Simulation summary

compound  space group  method  remark  result
MnPt5  Cmmm  PBEsol  -  cell volume V (12 atoms) 176.4 Å³
cubic LiPt2Sn intermetallic  No. 225  r2SCAN  -  conventional cell volume (16 atoms) 250.1 Å³; volume per atom 15.63 Å³
Rb2NaGaBi2  Ibam  PBE  -  conventional cell volume (Z = 4) 921.4 Å³; volume per atom 38.39 Å³
L12 LaPd3  No. 221  WC  -  cell volume V (4 atoms) 72.53 Å³
2H-GaS  -  SCAN  -  unit-cell volume 178.6 Å³; number of formula units Z 4; volume per atom 22.33 Å³
ZrSb  P63/mmc  r2SCAN+rVV10  -  cell volume (4 atoms) 101.1 Å³
tetragonal VNb7 intermetallic  No. 123  HSE12  -  unit cell volume (Z = 1) 138.1 Å³
monoclinic LaHfNbN3 (lanthanum hafnium niobium nitride)  No. 11  SevenNet-l3i5 (machine-learned potential)  -  cell volume V (Z = 2) 161.9 Å³
Ti3RuGa2Ge3  P1  r2SCAN  -  cell volume (72 atoms) 1173 Å³; volume per atom 16.29 Å³
orthorhombic BaY2S4 (barium yttrium sulfide)  No. 62  r2SCAN+rVV10  -  volume of the conventional unit cell 713.7 Å³; number of formula units Z 4
cubic Ti3InC4 (titanium indium carbide)  No. 221  r2SCAN  -  unit cell volume (Z = 1) 88.16 Å³
orthorhombic Co2PtPd3Ni6 intermetallic  No. 25  MACE-MPA-0 (machine-learned potential)  -  cell volume (12 atoms) 151.0 Å³; volume per atom 12.58 Å³
rhombohedral ScZr4Te8 (scandium zirconium telluride)  No. 166  r2SCAN+rVV10  -  unit cell volume (hexagonal axes, Z = 3) 1140 Å³
tetragonal Ir3Ni2Si10 (iridium nickel silicide)  No. 139  PBE  -  volume of the conventional unit cell (Z = 2) 441.4 Å³
orthorhombic Na2AgAuF8 (sodium silver gold fluoride)  No. 69  PBEsol  -  unit cell volume (48 atoms) 661.4 Å³
monoclinic Pb5Bi4 intermetallic  No. 12  r2SCAN+rVV10  -  unit cell volume 578.5 Å³; number of atoms in the cell 18
monoclinic F2O2Sn3  No. 14  r2SCAN+rVV10  -  volume of the conventional unit cell 486.9 Å³; number of formula units Z 4
hexagonal Tm2Co6Ge3 (thulium cobalt germanide)  No. 189  PBE  -  conventional cell volume 163.5 Å³; number of atoms in the cell 11
orthorhombic HfGa intermetallic  No. 62  r2SCAN  -  unit-cell volume (8 atoms) 147.7 Å³
triclinic La12PuIr5O36 (lanthanum plutonium iridium oxide)  No. 2  r2SCAN  -  unit cell volume (Z = 1) 804.1 Å³
tetragonal Mn2IrGe (manganese iridium germanide)  No. 119  r2SCAN  -  volume of the unit cell 111.8 Å³; number of atoms in the cell 8; volume per atom 13.98 Å³
rhombohedral CFTi2  No. 166  r2SCAN  -  cell volume (hexagonal axes) 135.8 Å³; number of atoms in the cell 12; volume per atom 11.32 Å³
rhombohedral KInS2 (potassium indium sulfide)  No. 166  MACE-MPA-0 (machine-learned potential)  -  unit cell volume (hexagonal axes) 294.8 Å³; number of atoms in the cell 12; volume per atom 24.56 Å³
rhombohedral SrCrF6 (strontium chromium fluoride)  No. 148  PBEsol  doubtful: it relaxed to a cell whose proportions differ from the given one's by over 8%  unit-cell volume (hexagonal axes) 413.3 Å³; number of atoms in the cell 24; volume per atom 17.22 Å³
FePtPdNi  P2/m  PET-OMat-S (machine-learned potential)  -  unit-cell volume 52.56 Å³; number of atoms in the cell 4
monoclinic F2OSn2  No. 12  rev-vdW-DF2  -  cell volume (Z = 4) 377.8 Å³
Ti4NbN5  R-3m  LDA  -  unit-cell volume (hexagonal axes) 280.7 Å³; number of atoms in the cell 30
rhombohedral S13Sb6Tl7  No. 148  r2SCAN+rVV10  -  unit cell volume (hexagonal axes, 78 atoms) 2005 Å³
orthorhombic K2InCl3 (potassium indium chloride)  No. 65  r2SCAN+rVV10  -  unit-cell volume 632.9 Å³; number of formula units Z 4
Ba4MgCd3  Im-3m  BEEF-vdW  -  unit cell volume 638.3 Å³; number of formula units Z 2; volume per atom 39.89 Å³
orthorhombic CaLaAu10 intermetallic  No. 47  r2SCAN  -  unit-cell volume (12 atoms) 250.2 Å³; volume per atom 20.85 Å³
monoclinic HOSY  No. 11  r2SCAN+rVV10  -  cell volume V (Z = 2) 122.6 Å³